DFT results

| Crystal | Space group | Method | Result |
|---|---|---|---|
| NiSiSe | Pca21 | DFT (r2SCAN) | effective hole mass parallel to b 0.26 m₀; hole effective mass along the a axis 0.38 m₀; hole mass parallel to the c-axis 0.59 m₀ |
| Sn2In2RbCl7 | Imm2 | r²SCAN+rVV10 | hole effective mass along the a axis 0.25 m₀; hole mass parallel to the c-axis 1.7 m₀ |
| MnGe2F6 | P21/c | r²SCAN+U | effective hole mass parallel to b 3.8 m₀; hole effective mass along the a axis 3.9 m₀ |
| TaInO4 | C2/m | DFT (r2SCAN) | effective hole mass parallel to b 1.7 m₀; m_h* (3° from c) 5.2 m₀; hole effective mass at 3° from the normal to the bc plane 20 m₀ |
| CeLi2S3 | C2/m | DFT (r2SCAN) | hole mass along an axis tilted 2° from [101] 1.8 m₀; hole effective mass along [10−1] 2.2 m₀; effective hole mass parallel to b 2.7 m₀ |
| SnSrGeO5 | C2/c | DFT (r2SCAN) | hole mass along an axis tilted 5° from [10−1] 1.5 m₀; hole effective mass along [101] 5.3 m₀; effective hole mass parallel to b 24 m₀ |
| Hf2ON2 | P1 | DFT (r2SCAN) | hole mass along an axis tilted 9° from [011] 1.4 m₀; hole mass along an axis tilted 14° from [01−1] 3.0 m₀; hole effective mass at 13° from the normal to the bc plane 5.5 m₀ |
| MoLi7O6 | P1 | r²SCAN+U | hole mass along an axis tilted 5° from [101] 2.8 m₀; hole effective mass m_h* at 11° from the b* axis 22 m₀ |
| Sr3GeO | Pnma | r²SCAN+rVV10 | hole mass parallel to the c-axis 0.25 m₀; hole effective mass along the a axis 0.27 m₀; effective hole mass parallel to b 0.28 m₀ |
| ThTl2As2O6 | C2/m | r²SCAN+rVV10 | hole mass along an axis tilted 21° from [101] 0.49 m₀; hole mass along an axis tilted 3° from [10−1] 0.66 m₀; effective hole mass parallel to b 4.3 m₀ |
| YBiCr2O6 | R3 | r²SCAN+U | basal-plane hole effective mass 4.5 m₀; hole mass parallel to the c-axis 5.3 m₀ |
| ZnThN2 | R-3m | DFT (r2SCAN) | basal-plane hole effective mass 0.83 m₀; hole mass parallel to the c-axis 1.0 m₀ |
| MnPS3 | C2/m | r²SCAN+rVV10 | m_h at 26° to the (001) plane normal 1.4 m₀; effective hole mass parallel to b 1.9 m₀; hole effective mass at 26° from the a axis 8.5 m₀ |
| CrLa2BaO5 | Immm | r²SCAN+U | hole mass parallel to the c-axis 6.3 m₀; effective hole mass parallel to b 29 m₀ |
| La2CuScSe5 | Cmc21 | DFT (r2SCAN) | hole effective mass along the a axis 0.31 m₀; hole mass parallel to the c-axis 1.1 m₀; effective hole mass parallel to b 2.1 m₀ |
| MnK3O3 | P21/c | r²SCAN+U | hole effective mass along [101] 12 m₀; effective hole mass parallel to b 30 m₀ |
| Tb(CH3ON)2(HCO2)3 | C2 | DFT (r2SCAN) | m_h at 13° to the (001) plane normal 2.8 m₀; effective hole mass parallel to b 10 m₀; hole effective mass at 13° from the a axis 13 m₀ |
| ZrGeTeSe3 | Cmc21 | r²SCAN+rVV10 | hole mass parallel to the c-axis 0.45 m₀; effective hole mass parallel to b 0.67 m₀; hole effective mass along the a axis 0.95 m₀ |
| Cs3VF8 | P63mc | DFT (r2SCAN) | basal-plane hole effective mass 6.8 m₀; hole mass parallel to the c-axis 6.3 m₀ |
| C10H10N2O7S2Zn2 | C2/c | r²SCAN+rVV10 | effective hole mass parallel to b 3.8 m₀; hole mass along an axis tilted 2° from [101] 7.7 m₀; hole mass along an axis tilted 11° from [10−1] 45 m₀ |
| Mo2WSe2S4 | P3m1 | r²SCAN+rVV10 | basal-plane hole effective mass 0.53 m₀ |
| NiCN2 | P63/mmc | DFT (r2SCAN) | basal-plane hole effective mass 3.1 m₀; hole mass parallel to the c-axis 0.35 m₀ |
| CaB12H12 | C2/c | DFT (r2SCAN) | hole mass along an axis tilted 11° from [10−1] 3.8 m₀; hole effective mass at 22° from the normal to the bc plane 6.3 m₀; effective hole mass parallel to b 8.6 m₀ |
| V3O2F5 | Immm | r²SCAN+U | effective hole mass parallel to b 2.7 m₀; hole effective mass along the a axis 20 m₀ |